MACE-MPA-0 (machine-learned potential) gives Cd4SnO5 (space group #79) a conventional cell volume of 285.5 Å³ and a number of formula units Z of 2.

r2SCAN predicts that Ba3Al4O9 (space group #5) has a cell volume V of 525.4 Å³ and a number of atoms in the cell of 32.

r²SCAN+rVV10 gives CaHg2TiCl6 (space group Fm-3m) a cell volume of 1045 Å³ and a number of formula units Z of 4.

MS0 gives Cs3PS3 (space group #160) a cell volume (hexagonal axes, Z = 3) of 747.4 Å³.

SevenNet-l3i5 (machine-learned potential) predicts that Sm2TiAlO6 (space group #123) has a unit-cell volume of 112.8 Å³, a number of atoms in the cell of 10 and a volume per atom of 11.28 Å³.

r²SCAN+rVV10 predicts that OsSb2Te (space group #14) has a unit-cell volume (Z = 8) of 811.5 Å³ and a volume per atom of 25.36 Å³.

r2SCAN gives SiO2 (space group #19) a unit-cell volume of 1080 Å³ and a number of formula units Z of 24.

MACE-MPA-0 (machine-learned potential) predicts that MoPAs (space group #36) has a unit cell volume (Z = 4) of 186.6 Å³ and a volume per atom of 15.55 Å³.

SevenNet-0 (machine-learned potential) predicts that Ta3Co7FeAl (space group #156) has a unit cell volume (Z = 1) of 150.5 Å³.

PET-OMAD-S (machine-learned potential) predicts that CdHgTe2 (space group #115) has a cell volume of 137.8 Å³ and a number of formula units Z of 1.

r²SCAN+U gives Cr5O12 (space group #167) a cell volume V (hexagonal axes, 102 atoms) of 1534 Å³.

r2SCAN predicts that MgCd2Hg3S6 (space group #8) has a unit cell volume of 605.2 Å³, a number of formula units Z of 2 and a volume per atom of 25.22 Å³.

PET-OMat-S (machine-learned potential) predicts that Ti2CoNiSi2 (space group #11) has a unit cell volume of 157.4 Å³ and a number of formula units Z of 2.

PET-MAD-S 1.6 (machine-learned potential) gives SrMg4Ag2 (space group P42/mnm) a unit cell volume of 332.1 Å³, a number of atoms in the cell of 14 and a volume per atom of 23.72 Å³.

TM predicts that Nb3V3Al2 (space group #107) (remark: doubtful: the cell isn't fully relaxed) has a cell volume V of 248.8 Å³ and a number of formula units Z of 2.

BEEF-vdW gives InGa5S8 (space group P2/m) a volume of the conventional unit cell of 290.5 Å³ and a number of atoms in the cell of 14.

vdW-DF3-opt1 predicts that CsScS2 (space group #160) has a unit-cell volume (hexagonal axes, 12 atoms) of 299.8 Å³ and a volume per atom of 24.98 Å³.

r2SCAN predicts that K3PaV2S6 (space group C2/m) has a conventional cell volume (24 atoms) of 544.6 Å³.

PET-OMAD-S (machine-learned potential) predicts that ilmenite-type ZnSiO3 has a cell volume (hexagonal axes, 30 atoms) of 270.3 Å³.

r²SCAN+rVV10 predicts that Hf2AlSi2 (space group #71) has a cell volume V (Z = 2) of 164.8 Å³ and a volume per atom of 16.48 Å³.

r²SCAN+rVV10 gives K2RhBr2Cl4 (space group #139) a cell volume (18 atoms) of 466.2 Å³ and a volume per atom of 25.90 Å³.

HSE06 predicts that MgCdZn3O5 (space group #160) has a conventional cell volume (hexagonal axes, 30 atoms) of 381.2 Å³.

LDA gives MoCoRh5Ga (space group #47) a volume of the conventional unit cell (8 atoms) of 104.1 Å³ and a volume per atom of 13.01 Å³.

PBEsol predicts that Sc2TeS (space group #160) has a unit cell volume (hexagonal axes) of 243.2 Å³, a number of formula units Z of 3 and a volume per atom of 20.27 Å³.